Computed values

We ran r2SCAN+rVV10 on the FeB-type TiSi(001)–Nb(110) interface (remark: this method failed its lab check) and found that its interface separation energy is 3.69 J/m², its work of adhesion (capped at twice the metal surface energy) is 3.69 J/m² and its Young–Dupré contact angle is 61 deg.
When Na3Ce2ThS6 in C2/m is calculated with r2SCAN, the resistivity × MFP, worst axis is 169 ×10⁻¹⁶ Ω m².
When C20H18N4O15P2V4 in P-1 is calculated with r2SCAN+rVV10, the E_above_hull is 179 meV per atom, the E_coh per atom is 5.38 eV/atom and the mass density is 2.10 g/cm^3.
We ran r2SCAN on La2ScCrS6 in P21/c (at a temperature of 600 K) and found that its single-grain lattice thermal conductivity κ_l (a axis, 100 nm grain) is 1.1 W m-1 K-1, its lattice thermal conductivity along the b axis within a single 100 nm grain is 1.3 W m-1 K-1 and its intragranular κ_lat along the c axis (grain size 100 nm) is 1.3 W m-1 K-1.
We ran RPA+ on r2SCAN's orbitals on Ru migration by the interstitial mechanism in ZrO2 (monoclinic, charge +4, unpaired electrons: 2) (remark: this method missed its lab check) and found that its diffusion barrier along [1 0 1] is 3.05 eV.
When Tl5PS4Cl2 in Amm2 is calculated with r2SCAN+rVV10, the electron occupation of the 3p subshell per chlorine atom is 5.4 and the occupied Cl 3p band center relative to the valence band maximum is -2.54 eV.
When Rh2PtNiAl4 in R-3m (+1.5% shear, axes [1-100] and [0001]) is calculated with BEEF-vdW, the average DOS within approximately ±0.2 eV of the Fermi level is 0.580 states/eV per atom, the strain energy E_s is 0.142 meV per atom and the shearing stress is 0.231 GPa.
We ran HSE06 on P4O6S in P21/c and found that its calculated E_gap is 4.60 eV.